Computed values

Na3BiNp2Se6 in C2/m
functional: r²SCAN+rVV10
me* (17° from a*): 1.1 mₑ
electron effective mass along the b axis: 1.3 mₑ
electron effective mass along a direction 17° from [001]: 2.9 mₑ

NaTm(SO₄)₂ in P2₁/m, No. 11, at 300 K
functional: DFT-r2SCAN
lattice thermal conductivity (κl) along [100]: 2.1 W/m-K
lattice thermal conductivity along [010]: 2.0 W/m-K
κL along c: 0.92 W/m-K

LiYSiO₄ in P2₁/c, No. 14, (001) face, a half-occupied layer of O termination above O, from the bulk band edges
functional: DFT-HSE06
surface ionization potential (IP): 8.64 eV

Cu₂GeSTe₂ in Imm2, No. 44, +0.75% shear strain between [100] and [010]
functional: r²SCAN+SOC
calculated Eg: 0.00 eV

amorphous Si₂₀B₂₉N₂₁H₃₀ (ρ = 1.978 g/cm³)
functional: r²SCAN+rVV10
remark: a learned potential made the glass
amorphous limit of thermal conductivity (Cahill–Pohl) at room temperature: 1.5 W/m-K
high-temperature amorphous limit of thermal conductivity (Cahill–Pohl): 2.0 W/m-K
compressional wave velocity: 7.79 km/s
transverse sound velocity vt: 4.43 km/s

Ta₃PdN in Cmcm, No. 63
functional: DFT-r2SCAN
volume-normalised absorption cross-section of a small spherical particle in water over 400–700 nm: 13 μm²/μm³
volume-normalised absorption cross-section of a small spherical particle in water over 700–1350 nm: 4.2 μm²/μm³

zinc-blende beryllium selenide
functional: DFT-r2SCAN
hole Fröhlich mass: 0.64 mₑ
me* (Fröhlich model): 0.37 mₑ

Mg₂Ti₃O₈ in C2/m, No. 12
functional: r²SCAN shifted to the HSE06 gap
RI (long-wavelength limit): 2.11
optical dielectric constant: 4.45
real part of the complex refractive index at 589 nm: 2.17
zero-frequency electronic birefringence Δn(0): 0.134
birefringence Δn at 589 nm: 0.148
Abbe number Vd: 24

Ba3(BO3)P in P63/mmc
functional: DFT-r2SCAN
enthalpy of formation: -2.50 eV/atom

Ti₃GeO₈ in C222, No. 21, interstitial Ge
functional: r²SCAN with HSE06 band edges
remark: further charges may be stable
(4+/3+) charge transition level above the VBM: 3.44 eV
(3+/2+) charge transition level above the VBM: 3.44 eV

MgGeB₂O₆ in C2/c, No. 15, at 600 K
functional: DFT-r2SCAN
third- to second-order force ratio F3/F2 in percent at classical thermal displacements: 16
four-phonon share of heat-carrying phonon scattering in per cent: 6
coherences' conductivity κC as a percentage of total lattice thermal conductivity: 15

Rh₅InAl₄ in P4/mmm, No. 123
functional: DFT-r2SCAN
optical reflectivity R at 450 nm: 44 %
optical reflectivity R at 550 nm: 48 %
optical reflectivity R at 633 nm: 51 %
optical reflectivity R at 650 nm: 52 %

alpha-Al2O3 in R-3c, Cl on O's site next to Y on Al's site
functional: DFT-r2SCAN
metastable (+/0) charge transition level above the VBM: 7.18 eV

Pt₇Ge₂Si₂ in P3m1, No. 156
functional: DFT (LDA)
electronic density of states near the Fermi level (within about 0.4 eV): 0.361 states/eV per atom

MoGaAl4 in P6322
functional: DFT-r2SCAN
imaginary dielectric function ε2 (interband only) at 3 eV: 31
imaginary dielectric function ε2 (interband only) at 5 eV: 16

Y₂ZnAl₆ in C2/m, No. 12
functional: PET-MAD-S 1.6 (machine-learned potential)
Voigt–Reuss–Hill shear modulus: 48.66 GPa
VRH-averaged elastic modulus E: 119.9 GPa
Voigt-Reuss-Hill Poisson ratio ν_VRH: 0.232
longitudinal sound speed in the polycrystalline material: 5.954 km/s
polycrystalline transverse sound velocity: 3.518 km/s
Debye temperature from elastic wave velocities: 434.8 K

TaMn₂Al₅ in I4/mmm, No. 139
functional: DFT-r2SCAN
mean Ta Bader volume: 23.8 Å³
mean Mn Bader volume: 16.0 Å³
mean Al Bader volume: 12.0 Å³

CsPtTeO₆ in P312, No. 149
functional: DFT-r2SCAN
average volume per atom: 18.0 A^3/atom

SnAsSe₄ in C2/m, No. 12
functional: r²SCAN+rVV10
44 component of the elastic stiffness tensor in Voigt notation: 24.1 GPa
55 component of the elastic stiffness tensor in Voigt notation: 18.1 GPa
66 component of the elastic stiffness tensor in Voigt notation: 14.3 GPa
15 component of the elastic stiffness tensor in Voigt notation: -6.2 GPa
25 component of the elastic stiffness tensor in Voigt notation: -15.5 GPa
35 component of the elastic stiffness tensor in Voigt notation: -22.8 GPa

NbMoCN in R3m, No. 160, at 2.5 GPa
functional: rMS-RPBEl
average volume per atom: 10.7 A^3/atom

lithium tetrachlorogallate in P2₁/c, No. 14
functional: DFT-r2SCAN
bulk modulus: 10 GPa

Sc₃Co₂Ga in P4/mmm, No. 123, -3.6% uniaxial strain along [001], other dimensions held
functional: DFT-r2SCAN
remark: doubtful
E_strained − E_unstrained: 10.86 meV/atom

In₅As₃S₃ in Cm, No. 8
functional: the Wannier-Mott model (on r²SCAN's masses and permittivity)
remark: by the Wannier-Mott model
calculated exciton binding energy Eb accounted for in the optical band gap: 0.02 eV

Na₂AuSb in Cmcm, No. 63
functional: r²SCAN and r²SCAN+rVV10
optical dielectric constant: 13.9
phonon contribution to the static permittivity: 6.85
refractive index (RI): 3.73
optical birefringence: 1.899
sub-gap reflectivity R: 0.333
electronic polarizability: 19.5 Å³ per formula unit